DFT results

formula, space group, functional, birefringence (extraordinary less ordinary index)
Mg2 O6 Sn1 Ti1, R3, DFT-PBEsol, -0.214